DFT results

| Crystal | Space group | Theory | Result |
|---|---|---|---|
| La-Sc-Zn compound LaScZn2 | No. 123 | r²SCAN | electrons per atom (filled shells, Zn 3d) 9.9; band centre from the Fermi level (filled shells, Zn 3d) -7.17 eV |
| MnTeO4 | No. 65 | r²SCAN+U | electrons per atom (filled shells, Mn 3d) 5.1; band centre from the Fermi level (filled shells, Mn 3d) -3.14 eV; electrons per atom (filled shells, Te 5s) 0.8; band centre from the Fermi level (filled shells, Te 5s) -11.89 eV; electrons per atom (filled shells, Te 5p) 1.3; band centre from the Fermi level (filled shells, Te 5p) -7.71 eV |
| NaLa(SO4)2 | No. 2 | r²SCAN | electrons per atom (filled shells, La 5d) 1.1; band centre from the valence band top (filled shells, La 5d) -3.88 eV; electrons per atom (filled shells, La 4f) 0.2; band centre from the valence band top (filled shells, La 4f) -2.32 eV; electrons per atom (filled shells, S 3p) 1.2; band centre from the valence band top (filled shells, S 3p) -6.08 eV |
| titanium iron germanide (Ti6FeGe2) | No. 189 | r²SCAN | electrons per atom (filled shells, Ge 4p) 3.2; band centre from the Fermi level (filled shells, Ge 4p) -3.08 eV |
| Rb2Ce(BO3)2 | R-3m | r²SCAN | electrons per atom (filled shells, Rb 4p) 6.0; band centre from the valence band top (filled shells, Rb 4p) -9.33 eV; electrons per atom (filled shells, Ce 5d) 1.5; band centre from the valence band top (filled shells, Ce 5d) -3.52 eV; electrons per atom (filled shells, Ce 4f) 0.9; band centre from the valence band top (filled shells, Ce 4f) -1.83 eV |
| Fe-Au compound FeAu5 | No. 189 | r²SCAN | electrons per atom (filled shells, Fe 3d) 6.5; band centre from the Fermi level (filled shells, Fe 3d) -3.41 eV; electrons per atom (filled shells, Au 5d) 9.7; band centre from the Fermi level (filled shells, Au 5d) -4.52 eV |
| Al2GeO4 | No. 40 | r²SCAN | electrons per atom (filled shells, Al 3p) 0.7; band centre from the valence band top (filled shells, Al 3p) -4.10 eV; electrons per atom (filled shells, Ge 4s) 1.5; band centre from the valence band top (filled shells, Ge 4s) -4.25 eV; electrons per atom (filled shells, Ge 4p) 1.2; band centre from the valence band top (filled shells, Ge 4p) -2.82 eV |
| CaLaNi6Pt2B2 | No. 191 | r²SCAN | electrons per atom (filled shells, La 5d) 2.4; band centre from the Fermi level (filled shells, La 5d) -3.62 eV; electrons per atom (filled shells, La 4f) 0.3; band centre from the Fermi level (filled shells, La 4f) -2.42 eV; electrons per atom (filled shells, Ni 3d) 8.8; band centre from the Fermi level (filled shells, Ni 3d) -2.15 eV |